Q: What does DFT (r2SCAN) give for Sr₃ScRhO₆ [R3̄c]?
A: The compliances at 0 K (S11 + S12) is 3.97 1/TPa, the compliances at 0 K (S13) is -0.94 1/TPa and the compliances at 0 K (S33) is 4.14 1/TPa.